First-principles data

We ran r2SCAN on Al2 La1 Pt3 in P6/mmm, no. 191 and found that its g(E_F) is 0.31 per eV per atom.
We ran r2SCAN on Sr3In3Ga8 in Immm and found that its g(E_F) is 0.31 per eV per atom.
We ran r2SCAN on Ir2 Zn1 in P3̄m1, no. 164 and found that its g(E_F) is 0.67 per eV per atom.
We ran r2SCAN on Zr5SiSb2 in I4/mcm and found that its g(E_F) is 0.58 per eV per atom.
When Ta2WGe6 in C222 is calculated with r2SCAN, the g(E_F) is 0.25 per eV per atom.
When Au4 Ca4 Sr3 in Immm, no. 71 is calculated with r2SCAN, the g(E_F) is 0.70 per eV per atom.
We ran r2SCAN on Y2Ni5Zn12 in R-3m and found that its g(E_F) is 0.51 per eV per atom.
When Cu4 Dy1 In1 in F4̄3m, no. 216 is calculated with r2SCAN, the g(E_F) is 0.044 per eV per atom.
When Ru1 Si1 V2 in Ama2, no. 40 is calculated with r2SCAN, the g(E_F) is 0.54 per eV per atom.
When Au6 Co1 Zn12 in R3̄m, no. 166 is calculated with r2SCAN, the g(E_F) is 0.23 per eV per atom.
We ran r2SCAN on Cu2 Mg1 Ti1 in P4/mmm, no. 123 and found that its g(E_F) is 0.52 per eV per atom.
We ran r2SCAN on Mg3 Pd2 Sn3 in Cmcm, no. 63 and found that its g(E_F) is 0.43 per eV per atom.
We ran r2SCAN on ordered YGa₁.₅Al₁.₅ in R3̄m, no. 166 and found that its g(E_F) is 0.31 per eV per atom.
When Co1 Ni1 Rh4 in C2/m, no. 12 is calculated with r2SCAN, the g(E_F) is 1.28 per eV per atom.
We ran r2SCAN on Ca2MgAu3 in P-3m1 and found that its g(E_F) is 0.51 per eV per atom.
We ran r2SCAN on Al2 Cu3 Sr1 in Cmcm, no. 63 and found that its g(E_F) is 0.41 per eV per atom.
We ran r2SCAN on Rh5 Ti3 in Cmmm, no. 65 and found that its g(E_F) is 0.50 per eV per atom.
We ran r2SCAN on La1 Pt2 Sr1 in Amm2, no. 38 and found that its g(E_F) is 0.54 per eV per atom.
We ran r2SCAN on Cu2 Pd5 Th1 in I4/mmm, no. 139 and found that its g(E_F) is 0.22 per eV per atom.
When Au4 Ca2 In3 in Cmce, no. 64 is calculated with r2SCAN, the g(E_F) is 0.39 per eV per atom.
When V7Se12 in C2/m is calculated with r²SCAN+rVV10, the g(E_F) is 0.30 per eV per atom.
When Al1 Sc3 Zn8 in R3m, no. 160 is calculated with r2SCAN, the g(E_F) is 0.53 per eV per atom.
We ran r2SCAN on Pt1 Zr5 in P4/mmm, no. 123 and found that its g(E_F) is 1.09 per eV per atom.
When Ga1 Pt1 V6 in Amm2, no. 38 is calculated with r2SCAN, the g(E_F) is 0.80 per eV per atom.
We ran r2SCAN on Ni1 Ru1 Sc1 Zr1 in F4̄3m, no. 216 and found that its g(E_F) is 0.62 per eV per atom.
We ran r2SCAN on As2 Pd8 Se1 in C2/m, no. 12 and found that its g(E_F) is 0.53 per eV per atom.
We ran r2SCAN on Cu1 Ga1 Sc1 Zr1 in F4̄3m, no. 216 and found that its g(E_F) is 0.44 per eV per atom.
When TaFeCoZn in F-43m is calculated with r2SCAN, the g(E_F) is 0.43 per eV per atom.
When Ge4 La2 Ni3 Sn1 in P4̄m2, no. 115 is calculated with r2SCAN, the g(E_F) is 0.35 per eV per atom.
We ran r2SCAN on Ge2 Ir1 Ru1 Y1 in I4̄m2, no. 119 and found that its g(E_F) is 0.33 per eV per atom.
When Ga1 Pt9 Zr2 in P4/mmm, no. 123 is calculated with r2SCAN, the g(E_F) is 0.33 per eV per atom.
When Al2 Cu3 Ni3 in Pmmm, no. 47 is calculated with r2SCAN, the g(E_F) is 0.30 per eV per atom.